Ga4SnBi2Te (I-42m)
functional: r²SCAN+rVV10
volume of the conventional unit cell: 488.2 Å³
number of atoms in the cell: 16

vacancy-ordered double perovskite rubidium hexabromostannate
functional: PET-MAD-S 1.6 (machine-learned potential)
cell volume: 1233 Å³
number of formula units Z: 4

Al4Sb3P (P-43m)
functional: r2SCAN meta-GGA
volume of the unit cell: 215.8 Å³
number of atoms in the cell: 8

Zr2Ti2SnSb (I4mm)
functional: r2SCAN meta-GGA
cell volume (12 atoms): 248.9 Å³
volume per atom: 20.74 Å³

Mg4Se3S (P63mc)
functional: DFT (PBEsol)
unit cell volume: 402.9 Å³
number of formula units Z: 2

Ga7N3As4 (R3m)
functional: r2SCAN meta-GGA
cell volume V (hexagonal axes): 737.8 Å³
number of formula units Z: 3

SnSiO4 (P21)
functional: DFT (PBE)
unit-cell volume (12 atoms): 221.7 Å³

Gd3AlP3 (Cmce)
functional: PBE+U
unit-cell volume (Z = 8): 1247 Å³

Ni4Be3Si3 (P-3m1)
functional: DFT (PBEsol)
conventional cell volume (Z = 1): 108.8 Å³

BaTi4O6 (Pmm2)
functional: r²SCAN+U
cell volume (Z = 1): 134.2 Å³

SrHfO3 (strontium hafnate) (R-3c)
functional: r2SCAN meta-GGA
unit cell volume (hexagonal axes, 30 atoms): 408.2 Å³
volume per atom: 13.61 Å³

ZrGa2-type TiAl2
functional: optB88-vdW
unit-cell volume (12 atoms): 191.6 Å³
volume per atom: 15.97 Å³

TaNbBC (Cmcm)
functional: r2SCAN meta-GGA
conventional cell volume: 182.6 Å³
number of formula units Z: 4

TiZrO4 (R-3m)
functional: DFT (PBEsol)
unit-cell volume (hexagonal axes): 179.0 Å³
number of formula units Z: 3

NiRhF6 (R-3)
functional: PET-OMat-S (machine-learned potential)
unit cell volume (hexagonal axes): 303.1 Å³
number of atoms in the cell: 24
volume per atom: 12.63 Å³

Ni6ZnCd (P-6m2)
functional: DFT (PBEsol)
unit cell volume: 93.71 Å³
number of formula units Z: 1
volume per atom: 11.71 Å³

Ag2BeSiO4 (C2221)
functional: r2SCAN meta-GGA
conventional cell volume: 362.6 Å³
number of formula units Z: 4

Cd2TeSe (P-4m2)
functional: r2SCAN meta-GGA
unit cell volume: 127.8 Å³
number of formula units Z: 1

LaRhP (P63/mmc)
functional: DFT (PBEsol)
unit-cell volume (6 atoms): 119.8 Å³

Pd12InPb3 (Im-3m)
functional: DFT-LDA
volume of the conventional unit cell: 507.9 Å³
number of atoms in the cell: 32

SrBr (strontium monobromide) (Ibam)
functional: r2SCAN meta-GGA
unit-cell volume: 589.4 Å³
number of formula units Z: 8

KHgBr3 (Pm-3m)
functional: HSE12s
cell volume V: 171.3 Å³
number of atoms in the cell: 5

TlGaSe2 (I4/mcm)
functional: DFT (PBE)
unit-cell volume: 441.7 Å³
number of formula units Z: 4
volume per atom: 27.61 Å³

GaGeSbS4 (I-4m2)
functional: MACE-MPA-0 (machine-learned potential)
volume of the unit cell: 299.6 Å³
number of atoms in the cell: 14

HoVGe (Pnma)
functional: DFT (PBE)
conventional cell volume: 234.8 Å³
number of formula units Z: 4
volume per atom: 19.57 Å³

Ta3W2Mo4 (P-3m1)
functional: r²SCAN+rVV10
volume of the conventional unit cell: 145.8 Å³
number of atoms in the cell: 9

MgCdZn2S3Se (Cm)
functional: r2SCAN meta-GGA
unit cell volume (16 atoms): 360.0 Å³

TlBiCdF6 (P-6)
functional: HSE06 hybrid DFT
volume of the unit cell: 132.9 Å³
number of atoms in the cell: 9

PrLuSe3 (Cmcm)
functional: PBE+D3
conventional cell volume: 513.4 Å³
number of atoms in the cell: 20

B4AsSb3 (R3m)
functional: r2SCAN meta-GGA
unit cell volume (hexagonal axes, Z = 3): 408.1 Å³

Na2TiNbSi2O8(PO4) (Cc)
functional: PBE0
unit-cell volume: 978.9 Å³
number of atoms in the cell: 76

HfZr3Al12 (Amm2)
functional: r2SCAN meta-GGA
conventional cell volume: 547.4 Å³
number of formula units Z: 2